Calculations on the scandium nickel phosphide ScNiP (No. 62) with DFT-r2SCAN yield a K0 of 158 GPa.
Calculations on the zirconium molybdenum germanide Zr2MoGe6 (No. 21) with DFT-r2SCAN yield a K0 of 135 GPa.
With DFT-r2SCAN, we obtain for CeHf2N3O (No. 62) a K0 of 196 GPa.
With DFT-r2SCAN, we obtain for the lithium yttrium chromium oxide LiYCr2O8 (No. 119) a K0 of 86 GPa.
With DFT-r2SCAN, we obtain for B3O6Sb (No. 5) a K0 of 59 GPa.
Calculations on BaMgSiSn2 (No. 119) with DFT-HSE06 yield a K0 of 42 GPa.
With r2SCAN+rVV10, we obtain for α-vanadium pentoxide a K0 of 79 GPa. Experiment gives it a bulk modulus of 50 GPa.
Calculations on ordered HgSe0.2S0.8 (No. 156) with r2SCAN+rVV10 yield a K0 of 59 GPa.